Zr5Te2S2 (space group C2/m, No. 12) was studied in PET-OMat-S (machine-learned potential), where its VRH shear modulus G equals 39.15 GPa, its Young's modulus (Voigt–Reuss–Hill average) equals 98.81 GPa, its highest zone-center phonon frequency of the computed cell equals 301.0 cm^-1, its ΔH_mix relative to Zr5Te4 (I4/m) and Zr5S4 (I4/m) equals -5.892 meV atom⁻¹, its Poisson's ratio ν_H in the Hill approximation equals 0.262 and its polycrystalline longitudinal elastic wave velocity v_l equals 4.381 km/s. Ti4CrN5 (space group I4/mmm, No. 139) was studied in MACE-MPA-0 (machine-learned potential), where its VRH shear modulus G equals 138.9 GPa, its Young's modulus (Voigt–Reuss–Hill average) equals 349.8 GPa, its c11 equals 438.0 GPa, its c12 equals 196.0 GPa, its c13 equals 109.6 GPa and its c33 equals 469.5 GPa. Within PET-OMAD-S (machine-learned potential), Nb6TeS (space group F4_132, No. 210) (m/n superlattice, m = 2, n = 2) is found to have a VRH shear modulus G of 75.90 GPa, a Young's modulus (Voigt–Reuss–Hill average) of 197.7 GPa, a Poisson's ratio ν_H in the Hill approximation of 0.302, a polycrystalline longitudinal elastic wave velocity v_l of 5.511 km/s, a transverse sound velocity v_t of the polycrystalline aggregate of 2.934 km/s and an elastic Debye temperature θ_D of 380.5 K. Zr4NbC4 (space group I4/m, No. 87) was studied in PET-OMat-S (machine-learned potential), where its VRH shear modulus G equals 135.0 GPa, its Young's modulus (Voigt–Reuss–Hill average) equals 325.0 GPa, its c11 equals 378.6 GPa, its c12 equals 81.42 GPa, its c13 equals 89.58 GPa and its c33 equals 369.8 GPa. Within PET-OMat-S (machine-learned potential), GaAl6BN8 (space group P-4m2) is found to have a VRH shear modulus G of 132.3 GPa, a Young's modulus (Voigt–Reuss–Hill average) of 325.2 GPa, a c11 of 414.3 GPa, a c12 of 43.03 GPa, a c13 of 143.9 GPa and a c33 of 307.6 GPa. Within PET-OMAD-S (machine-learned potential), CuAlSTe (space group I212121) is found to have a VRH shear modulus G of 28.10 GPa, a Young's modulus (Voigt–Reuss–Hill average) of 74.04 GPa, a Poisson's ratio ν_H in the Hill approximation of 0.317, a polycrystalline longitudinal elastic wave velocity v_l of 4.732 km/s, a transverse sound velocity v_t of the polycrystalline aggregate of 2.448 km/s and an elastic Debye temperature θ_D of 290.5 K. Within PET-OMat-S (machine-learned potential), Nb2CoIrNi8 (space group P-4m2) (1 + 1 superlattice) is found to have a VRH shear modulus G of 109.2 GPa, a Young's modulus (Voigt–Reuss–Hill average) of 281.1 GPa, a Poisson's ratio ν_H in the Hill approximation of 0.287, a polycrystalline longitudinal elastic wave velocity v_l of 5.954 km/s, a transverse sound velocity v_t of the polycrystalline aggregate of 3.254 km/s and an elastic Debye temperature θ_D of 469.8 K. Within MACE-MPA-0 (machine-learned potential), ZnLuAlSeTe3 (space group P1, No. 1) is found to have a VRH shear modulus G of 10.24 GPa, a Young's modulus (Voigt–Reuss–Hill average) of 27.16 GPa, a Poisson's ratio ν_H in the Hill approximation of 0.327, a polycrystalline longitudinal elastic wave velocity v_l of 2.761 km/s, a transverse sound velocity v_t of the polycrystalline aggregate of 1.400 km/s and an elastic Debye temperature θ_D of 145.5 K. Within PET-MAD-S 1.6 (machine-learned potential), WMo2Pt (space group Amm2, No. 38) is found to have a VRH shear modulus G of 89.99 GPa, a Young's modulus (Voigt–Reuss–Hill average) of 240.7 GPa, a Poisson's ratio ν_H in the Hill approximation of 0.338, a polycrystalline longitudinal elastic wave velocity v_l of 4.909 km/s, a transverse sound velocity v_t of the polycrystalline aggregate of 2.431 km/s and an elastic Debye temperature θ_D of 325.4 K. quaternary Heusler TiFeCoAl was studied in MACE-MPA-0 (machine-learned potential), where its VRH shear modulus G equals 111.7 GPa, its Young's modulus (Voigt–Reuss–Hill average) equals 280.4 GPa, its c11 equals 315.2 GPa, its c12 equals 128.6 GPa, its c44 equals 126.0 GPa and its Poisson's ratio ν_H in the Hill approximation equals 0.255. Ru2Ni3 (space group Immm, No. 71) was studied in PET-OMat-S (machine-learned potential), where its VRH shear modulus G equals 101.3 GPa, its Young's modulus (Voigt–Reuss–Hill average) equals 264.9 GPa, its Poisson's ratio ν_H in the Hill approximation equals 0.307, its polycrystalline longitudinal elastic wave velocity v_l equals 5.900 km/s, its transverse sound velocity v_t of the polycrystalline aggregate equals 3.113 km/s and its elastic Debye temperature θ_D equals 452.4 K. RuSbP (space group Pmn2_1, No. 31) was studied in r2SCAN meta-GGA, where its VRH shear modulus G equals 109.2 GPa, its Young's modulus (Voigt–Reuss–Hill average) equals 265.4 GPa, its Poisson's ratio ν_H in the Hill approximation equals 0.215, its polycrystalline longitudinal elastic wave velocity v_l equals 6.194 km/s and its transverse sound velocity v_t of the polycrystalline aggregate equals 3.731 km/s. Within vdW-DF-cx, CsRbH2Cl4 (space group I422) is found to have a VRH shear modulus G of 5.03 GPa, a Young's modulus (Voigt–Reuss–Hill average) of 13.53 GPa, a c11 of 22.23 GPa, a c12 of 13.68 GPa, a c13 of 9.81 GPa and a c33 of 20.42 GPa. Mn5Ge3 (space group I4/mcm, No. 140) was studied in SevenNet-l3i5 (machine-learned potential), where its VRH shear modulus G equals 38.87 GPa, its Young's modulus (Voigt–Reuss–Hill average) equals 95.36 GPa, its c11 equals 150.1 GPa, its c12 equals 57.79 GPa, its c13 equals 3.39 GPa and its c33 equals 113.5 GPa. Within PET-MAD-S 1.6 (machine-learned potential), ZnAgGaTe3 (space group Cm, No. 8) is found to have a VRH shear modulus G of 17.93 GPa, a Young's modulus (Voigt–Reuss–Hill average) of 47.53 GPa, a Poisson's ratio ν_H in the Hill approximation of 0.325, a polycrystalline longitudinal elastic wave velocity v_l of 3.469 km/s, a transverse sound velocity v_t of the polycrystalline aggregate of 1.765 km/s and an elastic Debye temperature θ_D of 189.3 K. NaLiGe2Cl6 (space group R3, No. 146) was studied in DFT (PBEsol), where its VRH shear modulus G equals 5.16 GPa, its Young's modulus (Voigt–Reuss–Hill average) equals 13.00 GPa, its c11 equals 17.48 GPa, its c12 equals 8.98 GPa, its c13 equals 4.71 GPa and its c33 equals 12.27 GPa. InAl5P3As3 (space group P3m1, No. 156) was studied in PET-OMAD-S (machine-learned potential), where its VRH shear modulus G equals 27.66 GPa, its Young's modulus (Voigt–Reuss–Hill average) equals 75.33 GPa, its c11 equals 132.4 GPa, its c12 equals 72.55 GPa, its c13 equals 63.24 GPa and its c33 equals 153.4 GPa. BaPt3Ag2 (space group P6/mmm) was studied in MACE-MPA-0 (machine-learned potential), where its VRH shear modulus G equals 42.65 GPa, its Young's modulus (Voigt–Reuss–Hill average) equals 112.3 GPa, its c11 equals 157.4 GPa, its c12 equals 68.24 GPa, its c13 equals 71.16 GPa and its c33 equals 186.2 GPa. Within PET-MAD-S 1.6 (machine-learned potential), LiCdIrH6 (space group F-43m, No. 216) is found to have a VRH shear modulus G of 27.37 GPa, a Young's modulus (Voigt–Reuss–Hill average) of 72.54 GPa, a c11 of 110.1 GPa, a c12 of 48.67 GPa, a c44 of 25.34 GPa and a Poisson's ratio ν_H in the Hill approximation of 0.325. NiPbH6 (space group R-3m) was studied in DFT (PBEsol), where its VRH shear modulus G equals 27.48 GPa, its Young's modulus (Voigt–Reuss–Hill average) equals 69.44 GPa, its Poisson's ratio ν_H in the Hill approximation equals 0.263, its polycrystalline longitudinal elastic wave velocity v_l equals 3.630 km/s and its transverse sound velocity v_t of the polycrystalline aggregate equals 2.057 km/s. Within PBEsol+D4, Cs3SO4F (space group P-43m, No. 215) is found to have a VRH shear modulus G of 12.33 GPa, a Young's modulus (Voigt–Reuss–Hill average) of 32.33 GPa, a c11 of 44.71 GPa, a c12 of 20.33 GPa and a c44 of 12.43 GPa. Ga2Te3 (space group Cc) was studied in DFT (PBEsol), where its VRH shear modulus G equals 17.91 GPa, its Young's modulus (Voigt–Reuss–Hill average) equals 44.13 GPa, its Poisson's ratio ν_H in the Hill approximation equals 0.232, its polycrystalline longitudinal elastic wave velocity v_l equals 3.010 km/s and its transverse sound velocity v_t of the polycrystalline aggregate equals 1.779 km/s. Within SevenNet-0 (machine-learned potential), SrCu2F6 (space group C2/m, No. 12) is found to have a VRH shear modulus G of 8.91 GPa, a Young's modulus (Voigt–Reuss–Hill average) of 24.91 GPa, a Poisson's ratio ν_H in the Hill approximation of 0.399, a polycrystalline longitudinal elastic wave velocity v_l of 3.644 km/s, a transverse sound velocity v_t of the polycrystalline aggregate of 1.496 km/s and an elastic Debye temperature θ_D of 203.3 K. Within PET-OMAD-S (machine-learned potential), Sr2NF (space group R-3m, No. 166) is found to have a VRH shear modulus G of 41.33 GPa, a Young's modulus (Voigt–Reuss–Hill average) of 98.84 GPa, a c11 of 123.4 GPa, a c12 of 27.14 GPa, a c13 of 22.56 GPa and a c33 of 99.16 GPa.